- SnBrCl in Pnma, (001) facet, Br termination above Sn: r2SCAN+rVV10 mean in-plane tensile surface stress 0.1 N/m
- Al4Cu2Ir in Cmmm, 3 GPa: r2SCAN+SOC calculated band gap Eg 0.00 eV
- PuAgNaCl5 in C2/c: r2SCAN+U magnetic moment 0.62 μB/atom
- Fe3Co4Rh in P4/mmm: r²SCAN site-resolved magnetic moment (Co) 2.01 Bohr magnetons, site-resolved magnetic moment (Rh) 0.95 Bohr magnetons
- BaSrMnO4 in I4mm: r2SCAN+U E(VB) − E(VB−1) in the spin channel of the valence-band maximum 0.00 eV
- Sr2Ni2ZrS5 in C2/m, at 300 K: r²SCAN κL 1.9 W/m-K, lattice thermal conductivity without isotope scattering 1.9 W/m-K, lattice thermal conductivity κL for 100 nm grains 1.6 W/m-K, thermal diffusivity due to phonons 0.99 mm²/s, constant-volume heat capacity 1.92 MJ/(m³ K), anharmonic phonon line width in % of frequency (heat-capacity-weighted average) 2.8
- LaCuSi in P63/mmc: r2SCAN+SOC (remark: The undoped crystal's own electrons and holes change the coefficient by 10 μV/K or more up to 10²¹ per cm³ at 300 K, up to 10²¹ at 600 K and up to 10²¹ at 900 K, and the second set's often at heavier doping and lower temperature too. Those values, of which some even have their sign reversed, hang on the overlap, and on giving electrons and holes the same relaxation time. r2SCAN can close a real gap. HSE06 gives these bands no gap) Seebeck coefficient at zero doping and 300 K with 1/τ(E) ∝ DOS(E) 20 μV/K, Seebeck coefficient at zero doping and 600 K with 1/τ(E) ∝ DOS(E) 30 μV/K, Seebeck coefficient at zero doping and 900 K with 1/τ(E) ∝ DOS(E) 28 μV/K
- Mo2BC in Cmcm: GGA-PBEsol atomic volume 10.2 Å³ per atom
- C14H16BrNO4 in P21: r2SCAN+rVV10 ⟨q_Bader⟩(C) 0.35 e, ⟨q_Bader⟩(H) 0.08 e, ⟨q_Bader⟩(O) -1.20 e, ⟨q_Bader⟩(N) -1.37 e, ⟨q_Bader⟩(Br) -0.09 e
- F-43m AlP(110) on I-42d ZnGeP2(110): r2SCAN+rVV10 with dielectric-dependent hybrid r2SCAN band edges (remark: not checked against measurements) hole barrier from AlP into ZnGeP2 -0.78 eV, electron barrier from ZnGeP2 into AlP -0.11 eV
- Sn4CaSe5 in Immm: r2SCAN+rVV10 shifted to the HSE06 gap calculated absorption onset relative to the band gap 0.27 eV, direct absorption onset at α = 10 μm⁻¹ 1.26 eV, optical absorption coefficient for vertical transitions at a wavelength of 589 nm 60 per μm, η_max of an ideal 0.5 μm thick solar cell (direct transitions only) 4.2 %
- GaIr2YSi in P4/nmm, (100) facet, slab thickness = 10.2 Å: r2SCAN+SOC E_surf 1.80 J/m²
- LaCrOS2 in Pnma: HSE calculated band gap Eg 2.05 eV
- Sn2Ba2Sb2P in C2/m: r2SCAN+rVV10 unscreened plasma energy of the conduction electrons 2.17 eV, lowest principal unscreened plasma frequency 1.51 eV, lowest plasmon energy 11.44 eV, total solar absorptance of an opaque surface 57 %, daylight transmission at 10 nm thickness 31 %, width of the hyperbolic frequency range 0.00 eV
- WNb2 in P-1: r²SCAN lowest optical phonon frequency at Γ (imaginary shown as negative) 113.6 1/cm
- InF2 in C2/c: r²SCAN (remark: without LO-TO splitting) maximum zone-center phonon frequency (no LO-TO splitting) 540 1/cm